* Cs2 F6 Ni1 Pd1 [No. 139]: r2SCAN+U magnetic moment 0.00 μB/formula unit
* Ga2 Ge1 O5 [No. 62]: r2SCAN magnetic moment 0.00 μB/formula unit
* Co1 Mn1 Ni6 [No. 123]: PBEsol magnetic moment 8.74 μB/formula unit
* Y3Mg3FeSb2 [P-62m]: PBE magnetic moment 0.00 μB/formula unit
* Ni3Ge4 [C2/m]: r2SCAN magnetic moment 0.00 μB/formula unit
* Ba1 O5 Tm2 Zn1 [No. 62]: HSE06 (remark: 4f moments left out) magnetic moment 0.00 μB/formula unit
* LiAl(CN2)2 [C2/m]: r2SCAN+rVV10 magnetic moment 0.00 μB/formula unit
* As1 Li4 Na2 Sb1 [No. 141]: HSE06 magnetic moment 0.00 μB/formula unit
* Au4 Mo1 O4 [No. 29]: r2SCAN magnetic moment 0.00 μB/formula unit
* Cr2 Ge2 O7 [No. 12]: r2SCAN magnetic moment 0.00 μB/formula unit
* Co2 Ge2 Ni1 Pt1 [No. 25]: rev-vdW-DF2 (remark: another spin order may be lower) magnetic moment 1.30 μB/formula unit
* Ir1 Ru2 V1 [No. 63]: r2SCAN magnetic moment 0.38 μB/formula unit
* Cu1 Np1 O1 Sb1 [No. 129]: PBEsol (remark: another spin order may be lower) magnetic moment 3.28 μB/formula unit
* Al1 Cu1 La1 O5 Sr1 [No. 57]: r2SCAN+U magnetic moment 0.00 μB/formula unit
* Co1 Te5 Ti2 [No. 2]: r2SCAN+rVV10 magnetic moment 1.24 μB/formula unit
* Sn2 Sr1 Zn2 [No. 139]: PBEsol magnetic moment 0.00 μB/formula unit
* Fe3Pd [Immm]: revTPSS (remark: another spin order may be lower) magnetic moment 8.62 μB/formula unit
* Fe2 Ge2 Y1 [No. 139]: vdW-DF-cx (remark: doubtful: it relaxed to a cell whose proportions differ from the given one's by over 8%) magnetic moment 0.97 μB/formula unit
* Ni1 Sb4 Sn1 Zr10 [No. 97]: r2SCAN (remark: the magnetic order is undecided) magnetic moment 0.00 μB/formula unit
* CsGaS2-mC16 [C2/c]: HSE06 magnetic moment 0.00 μB/formula unit
* Na2 S3 Ti1 [No. 12]: PBE magnetic moment 0.00 μB/formula unit
* Sb2 Sr1 Te4 [No. 12]: r2SCAN magnetic moment 0.00 μB/formula unit
* Pd2 S1 Se1 [No. 81]: r2SCAN+rVV10 magnetic moment 0.00 μB/formula unit
* Mo3 S7 Se1 V1 [No. 156]: LDA magnetic moment 0.00 μB/formula unit
* Nb1 O4 Ti1 [No. 2]: r2SCAN+U magnetic moment 0.00 μB/formula unit
* Fe4 Ge7 Sn1 [No. 38]: PBE (remark: another spin order may be lower) magnetic moment 4.62 μB/formula unit
* Co2Pt5Ni5 [C2/m]: optPBE-vdW magnetic moment 8.51 μB/formula unit
* Si1 Te3 Y4 [No. 65]: r2SCAN magnetic moment 0.00 μB/formula unit
* Cs2Ba3Mo3Re2O20 [I-4]: r2SCAN magnetic moment 0.00 μB/formula unit
* Ca3 O15 Ta5 [No. 127]: r2SCAN magnetic moment 0.00 μB/formula unit
* Al2 Cs1 Li1 Zn12 [No. 8]: r2SCAN+rVV10 magnetic moment 0.00 μB/formula unit
* F1 Fe1 K2 O3 [No. 164]: r2SCAN (remark: the magnetic order is undecided) magnetic moment 0.00 μB/formula unit